DFT results

wurtz-stannite Cu₂HgSiS₄; r2SCAN; maximum directional lattice thermal conductivity at 300 K from the Boltzmann transport equation with r2SCAN: 1.72 W m-1 K-1
ilmenite MgTiO₃; r2SCAN; maximum directional lattice thermal conductivity at 300 K from the Boltzmann transport equation with r2SCAN: 12.27 W m-1 K-1